With r²SCAN, harmonic, we obtain for beryllium polonide (BePo) [P63mc, #186] a r2SCAN upper-to-lower edge frequency ratio of the lowest phonon band gap (1 if no gap) of 3.19, a r2SCAN ZPE of 45.9 meV atom⁻¹ and a DFT (r2SCAN) vibrational entropy at T = 298 K of 62.2 J/(mol K).